Computed values

| compound | symmetry | functional | D(E_F) [per eV per atom] |
|---|---|---|---|
| tetragonal Mo-Zn compound Mo4Zn5 | I4/mmm, #139 | DFT (r2SCAN) | 0.26 |
| orthorhombic scandium gallium phosphide (Sc2GaP) | Cmcm, #63 | DFT (r2SCAN) | 0.47 |
| orthorhombic Sc-Ir-Cu compound Sc6IrCu2 | Immm, #71 | DFT (r2SCAN) | 0.78 |
| Y2Zr | C2/m | DFT (r2SCAN) | 0.85 |
| YIr2Ga3 | Cmcm | DFT (r2SCAN) | 0.33 |
| hexagonal Zr2CP | P63/mmc, #194 | DFT (r2SCAN) | 0.42 |
| triclinic Ag3SeS | P-1, #2 | DFT (r2SCAN) | 0.21 |
| rhombohedral cobalt gallium germanide (Co3Ga3Ge) | R-3m, #166 | DFT (r2SCAN) | 0.40 |
| orthorhombic praseodymium ruthenium boride (PrRu2B2) | Fddd, #70 | DFT (r2SCAN) | 0.41 |
| hexagonal scandium iridium aluminum germanide (Sc3IrAl3Ge2) | P-62m, #189 | DFT (r2SCAN) | 0.27 |
| TiFeSi2 | Immm | DFT (r2SCAN) | 0.43 |
| trigonal Sr-Mg-Ag-Zn compound SrMgAg2Zn2 | P-3m1, #164 | DFT (r2SCAN) | 0.40 |
| NiAs-type MnSb | P63/mmc | DFT (r2SCAN) | 0.41 |
| orthorhombic Zr-V-Ni compound ZrVNi | Amm2, #38 | DFT (r2SCAN) | 0.99 |
| cubic Hf-Ti-Ir-Cu compound HfTiIrCu | F-43m, #216 | DFT (r2SCAN) | 0.85 |
| tetragonal Sc-Au-Zn compound Sc3Au4Zn | P4/mmm, #123 | DFT (r2SCAN) | 0.46 |
| orthorhombic barium palladium germanide (BaPdGe2) | Pmmn, #59 | DFT (r2SCAN) | 0.30 |
| monoclinic Mn-Cu-Zn compound MnCu4Zn | C2/m, #12 | DFT (r2SCAN) | 0.28 |
| LaRh5Sb2 | Immm | DFT (r2SCAN) | 0.65 |
| tetragonal V-Ni-Zn compound VNi3Zn2 | P4/mmm, #123 | DFT (r2SCAN) | 0.58 |
| orthorhombic Ca-Zn-Sn compound Ca2Zn2Sn | Immm, #71 | DFT (r2SCAN) | 0.36 |
| α-molybdenum diboride | - | DFT (r2SCAN) | 0.49 |
| orthorhombic Ag2SbSe2S | Cmc21, #36 | r²SCAN+rVV10 | 0.77 |
| cubic Y-Co-Sn compound Y4Co7Sn6 | Im-3m, #229 | DFT (r2SCAN) | 0.40 |
| Ta2Nb3B6 | Cmmm | DFT (r2SCAN) | 0.26 |
| RhPdAuSn | F-43m | DFT (r2SCAN) | 0.55 |
| orthorhombic zirconium aluminum telluride (Zr5Al2Te2) | Cmce, #64 | DFT (r2SCAN) | 0.42 |
| rhombohedral Ti2CuS4 | - | DFT (r2SCAN) | 0.41 |
| rhombohedral La-Rh-Sn compound LaRh2Sn | R-3m, #166 | DFT (r2SCAN) | 0.48 |
| orthorhombic Zr-Fe-Au compound Zr3FeAu | Fmmm, #69 | DFT (r2SCAN) | 0.89 |
| monoclinic Ti-Ga compound Ti3Ga7 | C2/m, #12 | DFT (r2SCAN) | 0.44 |
| tetragonal V-Mo-Zn compound V2MoZn | P4/mmm, #123 | DFT (r2SCAN) | 0.33 |